Nd4Ge3S12 (R3c, No. 161) by r2SCAN (remark: 4f levels left out) => theoretical smallest valence-to-conduction band separation at the same k-point 2.43 eV [expt.: band gap 2.62 eV (trigonal)]
Cs3AcSb2O6 (P-3m1) by HSE06 => theoretical smallest valence-to-conduction band separation at the same k-point 4.13 eV, theoretical E_gap with SO coupling 4.01 eV, theoretical minimum vertical band gap in the presence of SOC 4.07 eV
C8H8AgN3O3 (P-1, No. 2) by HSE06 => theoretical smallest valence-to-conduction band separation at the same k-point 3.81 eV, theoretical E_gap with SO coupling 3.79 eV
NpInNaBr6 (P-31c, No. 163) by HSE06 => theoretical smallest valence-to-conduction band separation at the same k-point 1.64 eV
B4O3N2 (P2_1/m, No. 11) by HSE06 => theoretical smallest valence-to-conduction band separation at the same k-point 6.33 eV
smithsonite (ZnCO3) (R-3c) by GW (G0W0 from r²SCAN) => theoretical smallest valence-to-conduction band separation at the same k-point 7.90 eV, quasiparticle renormalization factor Z at the VBM 0.80, quasiparticle residue at the bottom of the conduction band 0.84, theoretical E_gap with SO coupling 6.93 eV, theoretical minimum vertical band gap in the presence of SOC 7.89 eV
In(OH)3 (R-3), on the r2SCAN structure by r²SCAN0 => theoretical smallest valence-to-conduction band separation at the same k-point 5.87 eV [expt.: In(OH)3 (Im-3): band gap 5.15 eV]
NH4Co(HCO2)Cl2 (C2/c, No. 15) by r²SCAN+U+rVV10 => theoretical smallest valence-to-conduction band separation at the same k-point 3.44 eV